First-principles data

formula, space group, case, theory, remark, result
Sr₃B₂S₆, "C2/c, No. 15", boron self-interstitial, r²SCAN with HSE06 band edges, -, no. of unpaired electrons for defect charge +3 0.00; no. of unpaired electrons for defect charge +2 1; no. of unpaired electrons for defect charge +1 0.00; no. of unpaired electrons for defect charge 0 1; no. of unpaired electrons for defect charge -1 0.00; no. of unpaired electrons for defect charge -2 1
Ba₃MgNb₂O₉, "P3̄m1, No. 164", magnesium vacancy, r²SCAN with HSE06 band edges, further charges may be stable, no. of unpaired electrons for defect charge +3 1; no. of unpaired electrons for defect charge -2 0.00
Rb₂AgAs₃Se₆, "P2₁/c, No. 14", "barium substitutional on rubidium, crystallographic site 4e, x/a = 0.28, y/b = 0.63, z/c = 0.61", r²SCAN+rVV10 with HSE06 band edges, further charges may be stable, no. of unpaired electrons for defect charge +1 0.00; no. of unpaired electrons for defect charge 0 1
InNbO₄, "P2/c, No. 13", oxygen self-interstitial, r²SCAN with HSE06 band edges, further charges may be stable, no. of unpaired electrons for defect charge +2 0.00; no. of unpaired electrons for defect charge +1 1; no. of unpaired electrons for defect charge 0 0.00; no. of unpaired electrons for defect charge -2 0.00
GaSb, -, antimony vacancy, r²SCAN+rVV10 with HSE06 band edges, further charges may be stable, no. of unpaired electrons for defect charge +1 0.00; no. of unpaired electrons for defect charge -1 0.00; no. of unpaired electrons for defect charge -2 1; no. of unpaired electrons for defect charge -3 0.00
Hf₃O₃N₂, "Cm, No. 8", "nitrogen-on-oxygen antisite, on the 2a site, fractional coordinates 0.11, 0, 0.18", r²SCAN with HSE06 band edges, further charges may be stable, no. of unpaired electrons for defect charge 0 1; no. of unpaired electrons for defect charge -1 0.00
KBOF₂, "P2₁/c, No. 14", "beryllium substitutional on boron, crystallographic site 4e, x/a = 0.08, y/b = 0.15, z/c = 0.18", r²SCAN with HSE06 band edges, -, no. of unpaired electrons for defect charge 0 1; no. of unpaired electrons for defect charge -1 0.00
Hf₃GeO₈, "P4̄3m, No. 215", niobium substitutional on hafnium, r²SCAN with HSE06 band edges, -, no. of unpaired electrons for defect charge +1 0.00; no. of unpaired electrons for defect charge 0 1; no. of unpaired electrons for defect charge -1 2
GaAs, -, molybdenum substitutional on gallium, r²SCAN with HSE06 band edges, -, no. of unpaired electrons for defect charge +1 2; no. of unpaired electrons for defect charge -1 0.00
α-WO₃, "P4/ncc, No. 130", tungsten vacancy, r²SCAN with HSE06 band edges, "The perfect crystal gains by a distortion that a defect or a carrier set off in another calculation, so it is probably unstable at 0 K, and these numbers are for the undistorted form", no. of unpaired electrons for defect charge +2 0.00; no. of unpaired electrons for defect charge 0 0.00; no. of unpaired electrons for defect charge -1 1; no. of unpaired electrons for defect charge -2 2; no. of unpaired electrons for defect charge -6 0.00
ordered GaSb₀.₁₂₅As₀.₈₇₅, "F4̄3m, No. 216", "chromium substitutional on gallium, crystallographic site 16e, x/a = 0.13, y/b = 0.13, z/c = 0.13", r²SCAN with HSE06 band edges, -, no. of unpaired electrons for defect charge 0 3; no. of unpaired electrons for defect charge -1 4
K3OI, Pm-3m, K vacancy, r²SCAN+rVV10 with HSE06 band edges, further charges may be stable, no. of unpaired electrons for defect charge 0 1; no. of unpaired electrons for defect charge -1 0.00